Calculated properties

DFT (PBEsol) run on PdAg₂ in P3̄m1, lattice parameters set to PdZn₂ values finished: lowest zone-centre optic mode frequency (negative when imaginary) = 119.7 cm⁻¹
r2SCAN+rVV10 run on LiTl2RhBr6 in P-3m1 finished: m* of holes parallel to the (001) plane = 1.8 m₀, c-axis hole effective mass = 3.2 m₀
DFT (r2SCAN) run on MgNiSi in Pnma finished: modulus of elasticity in shear = 61.0 GPa, Young's modulus E = 156 GPa, Poisson's ratio σ = 0.28, density = 4.37 g/cm3, inverse volume compressibility = 117 GPa, A^U = 0.27
r2SCAN+rVV10 run on YAlTe₂ in Pm, T = 300 K finished: median mean free path of heat-carrying phonons = 21 nm, median group speed of heat-conducting phonon modes = 2.2 km s⁻¹, median τ of heat-carrying phonons = 9.6 ps
DFT (PBEsol) run on ScCu₂GaO₄ in P3̄m1, 12 GPa finished: lowest zone-centre optic mode frequency (negative when imaginary) = 36.13 cm⁻¹
HSE06 + spin-orbit coupling run on Cu₂CdO₄ in I4₁/a finished: electrical conductivity per relaxation time σ/τ of the undoped material at 900 K = 0.00018 ×10¹⁸ per Ω m s
DFT (r2SCAN) run on ordered PbSi₀.₂₅Ge₀.₇₅ in R3m finished: lowest zone-centre optic mode frequency (negative when imaginary) = 11.08 cm⁻¹
DFT (r2SCAN) run on Hf₄AlBi₂ in I4/mcm finished: theoretical VBM–CBM gap = 0.00 eV
DFT (PBEsol) run on V4GaSnC2 in P-6m2 finished: bulk modulus B = 181 GPa
DFT (r2SCAN) run on NiTa₈C₄S₈ in R3̄m finished: Ni 3d partial density of states at the Fermi level per eV per Ni atom = 0.33, Ta 5d partial density of states at the Fermi level per eV per Ta atom = 0.34, C 2p partial density of states at the Fermi level per eV per C atom = 0.065, S 3p partial density of states at the Fermi level per eV per S atom = 0.12
DFT (r2SCAN) run on BaLaPt₂ in R3̄m finished: abs(CQ) for La = 14.7 MHz, La NQR frequency ν_NQR (highest line) = 3.15 MHz
r2SCAN+rVV10 run on Na₂CrPa₂Se₆ in P1̄ finished: effective mass of electrons = 7.90 m₀
DFT (r2SCAN) run on Sc₂ZrZn₃ in P4/mmm finished: formation enthalpy = -0.37 eV atom⁻¹
hybrid DFT (HSE06) run on amorphous Sr₀.₂Ti₀.₂O₀.₆, Cᵢ, averaged over sites (remark: this method missed its lab check; a learned potential made the glass; only 1 of 6 sites gave a value) finished: vertical (Franck–Condon) -2 → -3 transition level above the VBM = 5.67 eV, vertical trap depth below the conduction band edge for q = -2 → -3 = -0.66 eV
r2SCAN+rVV10 run on Ca₂YGaTe₅ in Cmc2₁, (010) facet, Te-terminated, with Te beneath, from the bulk band edges finished: surface ionization potential (IP) = 5.86 eV
DFT (r2SCAN) run on Ca2Pt4ZnSi3 in P-4m2 finished: bare Drude plasma energy = 4.66 eV, smallest eigenvalue of the unscreened plasma frequency tensor = 3.52 eV, quasi-static Q_LSPR (−ε1/ε2) at 633 nm = 0.73, absorptance averaged over the solar spectrum in the opaque limit = 36 %, T_lum (film thickness 10 nm) = 37 %, mean imaginary dielectric constant ε₂ due to interband transitions at wavelengths of 800 to 2500 nm = 39
HSE06 + spin-orbit coupling run on LiSrSb in Pnma, electron carriers finished: max. power factor/τ (Seebeck magnitude ≥ 100 μV/K, T = 300 K) = 7.7 ×10¹⁰ W/(m K² s)
DFT (r2SCAN) run on Ca2MgPd5Zn2 in P4/mbm finished: small-sphere absorption in water over the 400–700 nm range = 25 μm²/μm³, small-sphere absorption in water over the 700–1350 nm range = 5.1 μm²/μm³
r2SCAN+rVV10 run on C₁₄H₁₂CoN₂O₁₀ in P1̄ finished: onset of opposite-spin states below the top of the valence band = 0.36 eV, opposite-spin CBM relative to the overall CBM = 0.01 eV
DFT (r2SCAN) run on MnₓPd₁₋ₓNiAs (x = 0.722) in P6̄2m, random solid solution finished: alloy formation energy relative to the end members = 8.0 meV per atom, regular-solution interaction parameter = 0.120 eV per shared site, density = 8.22 g/cm3, excess volume over the linear Vegard interpolation between end members = -0.3 %
vdW-DF-cx run on Hf₃Sn in P6₃/mmc finished: theoretical VBM–CBM gap = 0.00 eV
hybrid DFT (HSE06) run on MgCu₂SiTe₃Se in Cm finished: formation enthalpy = -0.47 eV atom⁻¹
DFT (PBEsol) run on CoCu₃In₄ in P4/mmm finished: theoretical VBM–CBM gap = 0.00 eV
r2SCAN with HSE06 band edges run on Ba3(BO3)As in P63/mmc, interstitial H, in the growth that favours it most finished: midgap formation energy = 1.12 eV
r2SCAN+U run on Ca₂CrRuO₆ in P2₁/c finished: E_above_hull = 0.0 meV per atom, density = 4.95 g/cm3
r2SCAN + spin-orbit coupling run on In₂S in P31m, hole-type charge carriers (remark: The undoped crystal's own electrons and holes change the coefficient by 10 μV/K or more up to 10²⁰ per cm³ at 300 K, up to 10²⁰ at 600 K and up to 10²¹ at 900 K, and the second set's often at heavier doping and lower temperature too. Those values hang on the overlap, and on giving electrons and holes the same relaxation time. r2SCAN can close a real gap. HSE06 gives these bands no gap) finished: thermopower S with 1e+18 carriers/cm³ at 300 K = 53 uV/K, thermopower S with 1e+19 carriers/cm³ at 300 K = 53 uV/K, thermopower S with 1e+20 carriers/cm³ at 300 K = 54 uV/K, thermopower S with 1e+21 carriers/cm³ at 300 K = 29 uV/K
r2SCAN+rVV10 run on LaCoIn₂Te in P4/mmm finished: n(In 5s) per atom summed over filled states = 1.3, In 5s-band center vs. EF (occupied states) = -5.00 eV, n(In 5p) per atom summed over filled states = 1.8, n(Te 5s) per atom summed over filled states = 1.7, Te 5s-band center vs. EF (occupied states) = -11.17 eV, n(Te 5p) per atom summed over filled states = 4.4
r2SCAN+U run on La4Ni3O10 in Cmce finished: theoretical VBM–CBM gap = 0.00 eV
r2SCAN+rVV10 run on vacancy-ordered double perovskite K₂SnBr₆ in Fm3̄m finished: Bader volume averaged over K sites = 23.8 Å3, Bader volume averaged over Sn sites = 14.2 Å3, Bader volume averaged over Br sites = 37.9 Å3
DFT (r2SCAN) run on V₄AuZnC₂ in P6̄m2 finished: bulk modulus B = 187 GPa
DFT (r2SCAN) run on BaBi2O6 in Fddd, (111) surface, ending in O over O, Ba and O, from the bulk band edges finished: surface ionization potential (IP) = 6.94 eV
hybrid DFT (HSE06) run on PdSnS in Pca21 finished: theoretical VBM–CBM gap = 0.39 eV